DFT results

YAuCuIn, film, in (110) orientation,, ca. 10 Å thick, outermost gold exchanged for silver
functional: PBEsol
average nearest-neighbour interatomic distance: 2.788 Å
height difference Δz between the highest and lowest atoms: 8.218 Å
distance from a substituted site to the nearest host atom in the film: 2.738 Å

CaMg2PBi (P3m1), (11-20) slab, 4.5 Å thick
functional: HSE06
average nearest-neighbour interatomic distance: 2.649 Å
z_max − z_min of the slab's atomic positions: 3.286 Å
minimum interatomic distance: 2.507 Å

Y2S2Se (Immm), +6.75% shear strain between [010] and [100]
functional: r2SCAN
average nearest-neighbour interatomic distance: 2.756 Å
d_min(S–first shell): 2.727 Å
largest S–ligand distance in the first coordination shell: 2.729 Å

Sb2SeTe2 (P2/m), sheet, 3 layers
functional: HSE06+D3
average nearest-neighbour interatomic distance: 2.881 Å
height difference Δz between the highest and lowest atoms: 27.84 Å
mean interlayer spacing ⟨d⟩: 10.18 Å

Pd5Zn2Al (I4/mmm), (1 0 0) slab, 4.0 Å thick
functional: r2SCAN
average nearest-neighbour interatomic distance: 2.552 Å
z_max − z_min of the slab's atomic positions: 2.790 Å
minimum interatomic distance: 2.506 Å

Cd2HgZn2S5 (Cm), (0 1 0) slab, 6.0 Å thick
functional: HSE06
average nearest-neighbour interatomic distance: 2.375 Å
z_max − z_min of the slab's atomic positions: 4.419 Å
minimum interatomic distance: 2.265 Å

LaScS2 (R3m), at the lattice parameters of LaYS2
functional: r2SCAN
average nearest-neighbour interatomic distance: 2.770 Å
Sc-site bond length averaged over the 6 nearest neighbours: 2.720 Å

InGaS3 (Cmc21), freestanding sheet, number of layers: 1
functional: r2SCAN+D3(BJ)
average nearest-neighbour interatomic distance: 2.329 Å
height difference Δz between the highest and lowest atoms: 7.138 Å
lattice parameter a: 3.752 Å
lattice parameter b: 6.165 Å

Nb3C4 (Immm), at the lattice parameters of Nb3B4
functional: r2SCAN
average nearest-neighbour interatomic distance: 1.930 Å
d_avg (C site to first-shell neighbours): 2.095 Å

SrAu2ZnGa (I-4m2), (1 0 0) slab, 10.7 Å thick
functional: r2SCAN
average nearest-neighbour interatomic distance: 2.734 Å
z_max − z_min of the slab's atomic positions: 8.747 Å
minimum interatomic distance: 2.576 Å

Sc2AgGa2 (P4/mbm), (1 0 0) slab, 6.7 Å thick
functional: r2SCAN
average nearest-neighbour interatomic distance: 2.693 Å
z_max − z_min of the slab's atomic positions: 5.434 Å
minimum interatomic distance: 2.598 Å

MgTbNi (Cmcm), (0 0 1) slab, 7.9 Å thick
functional: PBEsol
average nearest-neighbour interatomic distance: 2.593 Å
z_max − z_min of the slab's atomic positions: 6.247 Å
minimum interatomic distance: 2.413 Å